First-principles data

Calculations on Ag4TiTe4 (I-42m) with r²SCAN+rVV10 and r²SCAN yield a largest shear thickness coupling k2 of 4.3 %, a largest clamped film e31f of 0.28 C/m² and a largest harvesting figure of 0.8 GPa.